Simulation summary

| compound | symmetry | case | functional | remark | result |
|---|---|---|---|---|---|
| (01-12)-oriented NaZr2AsTe2 surface | R-3m, no. 166 | Te-terminated, with Zr beneath | r2SCAN+rVV10 | - | displacement of surface tellurium atoms away from the middle of the slab 0.21 Å |
| ordered Hf0.5Zr0.5O2 | Pc, no. 7 | Sr on the Hf site paired with Ga on the Hf site, an ordered alloy | PBE0 | - | binding energy for (Ga_Hf–Sr_Hf)^{-3} formed from Ga_Hf^{-1} + Sr_Hf^{-2} (energy released on pairing) 0.06 eV |
| barium hafnium fluoride (BaHfF6) | Cmme, no. 67 | p-type transport | HSE06+SOC | - | (S²σ/τ)_max at T = 300 K 12 ×10¹⁰ W/(m K² s); (S²σ/τ)_max at T = 600 K 20 ×10¹⁰ W/(m K² s); (S²σ/τ)_max at T = 900 K 21 ×10¹⁰ W/(m K² s) |
| LaMg2In | F-43m | - | r²SCAN | - | shear modulus of elasticity 19.6 GPa; E 51.4 GPa; Poisson ratio 0.31; crystal density 4.79 g/cm³; bulk modulus −V(∂P/∂V) 45.1 GPa; elastic anisotropy (universal index) 0.32 |
| CuGeSiP3 | Cm | at 600 K | r²SCAN | - | percentage ratio of third-order to harmonic forces under classical thermal sampling 22; 4ph percentage of the scattering rate of heat-carrying modes 11; percentage of lattice thermal conductivity from wave-like tunnelling 1 |
| niobium sulfide (NbS2) | R3m, no. 160 | two-dimensional crystal, 1 layer | vdW-DF2 | - | cleavage energy Ecl 0.38 J/m^2 |
| Li8Mn2Pa2O11 | P1 | - | r2SCAN+U | - | E above hull 36 meV/atom; crystal density 5.29 g/cm³; formation energy with SOC -2.651 eV atom⁻¹ |
| LaAgBiO | P4/nmm | - | r²SCAN | - | La–O nearest-neighbor distance 2.39 Å; nearest-neighbour Ag–Ag distance 2.92 Å; Ag–Bi nearest-neighbor distance 2.94 Å |
| Rb2LaNpS4 | P2/m | - | r2SCAN+rVV10 | - | magnetic moment 0.00 Bohr magnetons per atom |
| Ag2BiSbSe4 | Imma | Sn on Sb's site, in the growth that favours it most | r2SCAN with HSE06 band edges | - | E_f(q = 0, EF = E_VBM) 0.41 eV; E_f(q = -1, EF = E_VBM) 0.41 eV |
| Co-Ni compound CoNi3 | R-3m, no. 166 | +2.4% biaxial strain in the (0001) plane, other dimensions held | GGA-PBEsol | - | lowest zone-centre optic mode frequency (negative when imaginary) 107.7 1/cm |
| 3C-SiC | F-43m, no. 216 | - | r²SCAN | One structure of this formula that might lie lower, SiC (space group R3m, with 98 atoms in its primitive cell), went uncalculated, so the energy above the hull may be too low | E above hull 0.0 meV/atom |
| BaHo2O4 | Pnma | at 600 K | r²SCAN | - | intragrain lattice thermal conductivity along a for a grain size of 100 nm 1.9 W m⁻¹ K⁻¹; lattice thermal conductivity κL of an individual 100 nm crystallite along the b axis 4.0 W m⁻¹ K⁻¹; grain-interior phonon thermal conductivity parallel to c at 100 nm grain size 1.8 W m⁻¹ K⁻¹ |
| SrNi3(CO3)4 | R32 | - | r2SCAN+U | - | nickel 3d occupation number per atom 8.2; Ni 3d-band center vs. VBM (occupied states) -2.71 eV; carbon 2p occupation number per atom 1.4; C 2p-band center vs. VBM (occupied states) -6.64 eV; oxygen 2p occupation number per atom 4.9; O 2p-band center vs. VBM (occupied states) -3.79 eV |
| Zr-Ir-Al compound Zr2IrAl3 | P63/mmc, no. 194 | - | r²SCAN | - | cell volume per atom 17.0 A^3/atom |
| amorphous Si37Y34Hf29 oxide | - | - | r2SCAN+rVV10 | a learned potential made the glass | ion-clamped dielectric constant 3.36; ε_static 13.5 |